| Formula | Symmetry | System | Functional | Remark | Result |
|---|---|---|---|---|---|
| KNiGa2(PO4)3·2H2O | C2/c | calculated at 300 K | r2SCAN+U | - | lattice thermal conductivity within one 100 nm grain (c) 1.5 W/(m K) |
| brownmillerite Fe2Sr2O5 | Pbcm | - | r2SCAN+U | - | elastic constant (C11) 212 GPa; elastic constant (C12) 68.7 GPa; elastic constant (C13) 93.4 GPa; elastic constant (C22) 203 GPa; elastic constant (C23) 112 GPa; elastic constant (C33) 189 GPa |
| SrY2O4 | Fd-3m | interstitial Y | r2SCAN with HSE06 band edges | further charges may be stable | transition level below conduction band (+3/+2) 1.03 eV; transition level above valence band (+2/+1) 4.98 eV; transition level below conduction band (+2/+1) 0.29 eV |
| Ba4EuPt3O12 | C2/m | - | r2SCAN | - | electrons per atom (filled shells, Ba 5p) 5.9; band centre from the Fermi level (filled shells, Ba 5p) -11.68 eV; electrons per atom (filled shells, Eu 5d) 1.4; band centre from the Fermi level (filled shells, Eu 5d) -3.35 eV; electrons per atom (filled shells, Eu 4f) 6.2; band centre from the Fermi level (filled shells, Eu 4f) -1.18 eV |
| Ca2CuP2O8 | P-1 | - | r2SCAN+U | - | field gradient Vzz (Ca) -2.74 ×10²¹ V/m²; field gradient's asymmetry (Ca) 0.85; quadrupole coupling size (Ca) 2.71 MHz; highest NQR line (Ca) 0.535 MHz; field gradient Vzz (Cu) -10.7 ×10²¹ V/m²; field gradient's asymmetry (Cu) 0.16 |
| C9H4N2O4Pb | P21/c | - | r2SCAN+rVV10 shifted to the HSE06 gap | - | refractive index at long wavelengths 1.97; electronic permittivity 3.89; refractive index at 589 nm 2.04; birefringence at long wavelengths 0.401; birefringence at 589 nm 0.472; Abbe number 19 |
| Au6Ca2Ge | Fm-3m | - | r2SCAN | - | wavelength (dip in reflectance) 660 nm; reflectance (dip in reflectance) 60 % |
| AuGa | Pnma | (100) surface | PBEsol | - | surface energy 1.0 J/m2 |
| Fe3Hf2Ge | P63/mmc | - | r2SCAN | - | states at Fermi level with spin-orbit coupling 0.37 per eV per atom |
| B-Ta2O5 | - | Fe replacing Ta, defect formation energy minimized over growth conditions | r2SCAN with HSE06 band edges | - | formation energy with Fermi level in mid gap 1.30 eV |
| Sc2S3 | P-1 | S interstitial, defect formation energy minimized over growth conditions | r2SCAN with HSE06 band edges | further charges may be stable | formation energy with Fermi level at valence band top (charge 0) 1.35 eV; formation energy with Fermi level at valence band top (charge -1) 3.71 eV |
| YAuIn3 | I4mm | - | r2SCAN | - | permittivity at 633 nm (ε1) -3.7; permittivity at 633 nm (ε2) 30 |
| Ca2Ag3Ga2 | C2/m | - | r2SCAN | - | mean Bader charge (Ca) 1.38 e; mean Bader charge (Ag) -0.61 e; mean Bader charge (Ga) -0.46 e |
| In2Sc2YN5 | R3m | - | MACE-MPA-0 (machine-learned potential) | - | volume 13 Å³/atom |
| BiAgRbCl6 | C2 | - | r2SCAN+rVV10 shifted to the HSE06 gap | - | calculated onset above band gap 0.10 eV; onset of direct absorption at 10 per μm 2.62 eV; direct absorption at 589 nm 0.99 per μm; efficiency of an ideal solar cell 0.5 μm thick by direct absorption 17.5 % |
| SrSn2SbAs | C2/m | - | r2SCAN+rVV10 | - | energy of mixing from SrSn2Sb2 and SrSn2As2 in the R-3m structure 18.57 meV/atom |
| NiBa3O5 | I4/mcm | - | HSE06 | - | sizes of the largest moments within atomic spheres (Ni) 2.06 μB; sizes of the largest moments within atomic spheres (O) 0.42 μB |
| ScTh2P2ON | R3m | - | r2SCAN | - | formation energy -2.3 eV/atom |
| Ca11Si9As16 | P1 | - | r2SCAN | - | hole mass (at 6° from [110]) 1.6 m_e; hole mass (at 7° from [1−10]) 5.0 m_e |
| Zn3Ni20P6 | Fm-3m | - | r2SCAN | - | mean Bader charge (Ni) 0.04 e; mean Bader charge (Zn) 0.51 e; mean Bader charge (P) -0.40 e |
| C12H8Cl2FeO4S8 | P-1 | - | r2SCAN+rVV10 | - | gap slope with pressure 5.0 meV/GPa; calculated gap slope with log volume -0.08 eV; calculated least direct gap slope with log volume -0.08 eV; log moment slope with log volume 0.02; hydrostatic bulk modulus 15.2 GPa |
| Lu6O6SeS2 | P-31m | - | r2SCAN | - | mean electron effective mass 0.51 m_e |
| CrInCuTe3 | P21/m | - | r2SCAN+rVV10 | - | band centre from the Fermi level (filled shells, Cr 3d) -2.19 eV; electrons per atom (filled shells, Te 5s) 1.8; band centre from the Fermi level (filled shells, Te 5s) -11.40 eV; electrons per atom (filled shells, Te 5p) 4.4; band centre from the Fermi level (filled shells, Te 5p) -2.96 eV |
| Hg2Mg3Se5 | I-4m2 | biaxial ε_∥ = -0.75%, (001) plane | MACE-MPA-0 (machine-learned potential) | - | energy relative to the unstrained cell 0.407 meV/atom; mean in-plane stress, positive in tension -0.305 GPa |